First-principles data

DFT (r2SCAN) gives Na2CuFe3O8 in Pm, no. 6 a cell volume (14 atoms) of 159.3 Å³ and a volume per atom of 11.38 Å³.
PET-OMAD-S (machine-learned potential) predicts that Ti2InSi in P4/mmm, no. 123 has a cell volume (Z = 1) of 64.86 Å³.
DFT-PBEsol predicts that Ga3FeN4 in P-43m, no. 215 (remark: not the ground state) has a cell volume (8 atoms) of 91.27 Å³.
DFT (r2SCAN) gives Nb2Al in I4/mmm, no. 139 a cell volume of 104.5 Å³ and a number of formula units Z of 2.
r2SCAN+rVV10 predicts that Ba2Pd3AuBi4 in P-4m2, no. 115 has a cell volume of 265.5 Å³, a number of atoms in the cell of 10 and a volume per atom of 26.55 Å³.
DFT (LDA) gives W2CoNi in Pmmm, no. 47 a cell volume (4 atoms) of 50.30 Å³ and a volume per atom of 12.58 Å³.
PET-OMAD-S (machine-learned potential) gives TiRu2PtAl2 in Cmmm a cell volume (Z = 2) of 165.0 Å³.
DFT (LDA) predicts that In2AlGaAs3Sb in Pm has a cell volume of 209.1 Å³ and a number of atoms in the cell of 8.
DFT (r2SCAN) predicts that Lu6NiIn2 in P-62m, no. 189 has a cell volume of 227.7 Å³ and a number of atoms in the cell of 9.
HISS predicts that Zr2B in R3m, no. 160 has a cell volume (hexagonal axes, Z = 6) of 307.0 Å³.
DFT (LDA) predicts that BiSbSe3 in C2, no. 5 has a cell volume (20 atoms) of 532.0 Å³.
DFT (r2SCAN) predicts that C5H3N2Cl5 in P1, no. 1 has a cell volume (15 atoms) of 251.4 Å³ and a volume per atom of 16.76 Å³.